Calculated properties

When CsSn2PCl6 (space group P4/mmm) is calculated with PBE, the conventional cell volume is 336.8 Å³ and the number of atoms in the cell is 10.